First-principles data

crystal  space group  functional  result
half-Heusler YPdSb  F$\bar{4}$3m, no. 216  HSE06 hybrid DFT  electronic dielectric constant 14.5; optical index n 3.80; optical anisotropy Δn 0.000; sub-bandgap reflectance 0.340; electronic polarizability volume 13.9 Å³ per formula unit
Mg$_{3}$ReH$_{7}$  P6$_{3}$/mmc, no. 194  HSE06 hybrid DFT  electronic dielectric constant 4.49; optical index n 2.12; optical anisotropy Δn 0.063; sub-bandgap reflectance 0.129; electronic polarizability volume 13.6 Å³ per formula unit
arsenopyrite-type FeAsSe  -  HSE06 hybrid DFT  electronic dielectric constant 19.3; optical index n 4.39; optical anisotropy Δn 0.575; sub-bandgap reflectance 0.396; electronic polarizability volume 9.65 Å³ per formula unit
Th3P4-type Th$_{3}$As$_{4}$  -  HSE06 hybrid DFT  electronic dielectric constant 19.5; optical index n 4.41; optical anisotropy Δn 0.000; sub-bandgap reflectance 0.397; electronic polarizability volume 35.8 Å³ per formula unit
SrTa2V2O11  Cm  HSE06 hybrid DFT  electronic dielectric constant 3.90; optical index n 1.98; optical anisotropy Δn 0.114; sub-bandgap reflectance 0.108; electronic polarizability volume 27.9 Å³ per formula unit
Sr2InGaS5  Cmc21  HSE06 hybrid DFT  electronic dielectric constant 5.26; optical index n 2.29; optical anisotropy Δn 0.097; sub-bandgap reflectance 0.154; electronic polarizability volume 29.5 Å³ per formula unit
BiZn$_{2}$O$_{2}$(PO$_{4}$)  Pnma, no. 62  HSE06 hybrid DFT  electronic dielectric constant 3.61; optical index n 1.90; optical anisotropy Δn 0.118; sub-bandgap reflectance 0.096; electronic polarizability volume 13.6 Å³ per formula unit
AuBTe$_{2}$  I$\bar{4}$2d, no. 122  HSE06+D3  electronic dielectric constant 11.92; lowest optical phonon frequency at Γ 20 cm-1; top of the phonon spectrum at Γ with the LO–TO correction applied 561 cm-1
Sr$_{9}$As$_{4}$S$_{15}$  R3m, no. 160  HSE06 hybrid DFT  electronic dielectric constant 4.91; optical index n 2.22; optical anisotropy Δn 0.037; sub-bandgap reflectance 0.143; electronic polarizability volume 97.0 Å³ per formula unit
KCd$_{2}$Br$_{5}$  P2$_{1}$/m, no. 11  r2SCAN meta-GGA  electronic dielectric constant 3.26
Y$_{4}$MgS$_{7}$  Cm, no. 8  r2SCAN meta-GGA  electronic dielectric constant 6.23; ionic dielectric constant ε$_{ion}$ 21.1; optical index n 2.50; optical anisotropy Δn 0.095; sub-bandgap reflectance 0.183; electronic polarizability volume 40.2 Å³ per formula unit
Zn2Si2SbAs3  C2  r2SCAN meta-GGA  electronic dielectric constant 12.1; ionic dielectric constant ε$_{ion}$ 1.49; optical index n 3.47; optical anisotropy Δn 0.113; sub-bandgap reflectance 0.306; electronic polarizability volume 34.4 Å³ per formula unit